DFT results

| formula | symmetry | method | result |
|---|---|---|---|
| gadolinium osmium silicide GdOs2Si2 | I4/mmm, No. 139 | r²SCAN | C11 290 GPa; C12 106 GPa; C13 124 GPa; C33 251 GPa; C44 91.9 GPa; C66 119 GPa |
| gold titanium telluride Au2TiTe3 | C2/m, No. 12 | r²SCAN+rVV10 | C46 0.2 GPa |
| Ta3RhIr2 intermetallic | P4/mmm, No. 123 | r²SCAN | C11 452 GPa; C12 170 GPa; C13 206 GPa; C33 473 GPa; C44 130 GPa; C66 47.6 GPa |
| Sr2CuAu6Al | C2/m | r²SCAN | C46 -8.7 GPa |
| strontium rhodium phosphide SrRh5P2 | Immm, No. 71 | r²SCAN | C11 239 GPa; C12 121 GPa; C13 122 GPa; C22 321 GPa; C23 129 GPa; C33 211 GPa |
| β-LiGaO2 | - | r²SCAN | C44 53.0 GPa; C55 44.6 GPa; C66 53.9 GPa |
| Ba7RhAu4 intermetallic | Cm, No. 8 | r²SCAN | C11 37.2 GPa; C12 20.1 GPa; C13 16.6 GPa; C22 39.0 GPa; C23 14.7 GPa; C33 36.1 GPa |
| lanthanum scandium gallium oxide La2ScGaO6 | P2_1/c, No. 14 | r²SCAN | C44 101 GPa; C55 93.6 GPa; C66 78.6 GPa; C15 0.9 GPa; C25 5.2 GPa; C35 -9.9 GPa |